Crystal; Symmetry; Functional; Result
Pt3Ge4IrSe4; P1; r2SCAN+rVV10; "volume of the conventional unit cell 219.0 Å³; number of atoms in the cell 12"
AgGaO2 (silver gallate); P3m1; LDA; volume of the conventional unit cell (4 atoms) 50.71 Å³
orthorhombic perovskite strontium zirconium trioxide; Pnma; SCAN; "volume of the conventional unit cell 276.4 Å³; number of formula units Z 4; volume per atom 13.82 Å³"
W3NbS7Se; P3m1; rev-vdW-DF2; volume of the conventional unit cell (12 atoms) 223.3 Å³
Nd4AsS3; I4/mmm; r2SCAN+rVV10; "volume of the conventional unit cell (Z = 2) 391.8 Å³; volume per atom 24.49 Å³"
AcLi2RbBr6; R-3; r2SCAN+rVV10; volume of the conventional unit cell (hexagonal axes, 30 atoms) 1088 Å³
Sn2Pb2RbCs3; Cc; r2SCAN+rVV10; "volume of the conventional unit cell 1501 Å³; number of formula units Z 4"
PbF2 (plumbous fluoride); P41212; PBE; "volume of the conventional unit cell 243.6 Å³; number of atoms in the cell 12"